Crystal & Symmetry & Functional & Result \\
\hline
Ti2IrPdCu2Ga2 & P-4m2 & DFT (r2SCAN) & nearest neighbours (Ti–Cu) 2.61 Å; nearest neighbours (Ti–Ir) 2.61 Å; nearest neighbours (Cu–Ga) 2.62 Å; nearest neighbours (Pd–Ga) 2.62 Å \\
HfAg$_2$F$_7$ & C2/c & DFT (r2SCAN) & elastic constant (C44) 0.2 GPa; elastic constant (C55) 28.3 GPa; elastic constant (C66) 25.9 GPa; elastic constant (C15) -4.3 GPa; elastic constant (C25) -6.3 GPa; elastic constant (C35) -27.7 GPa \\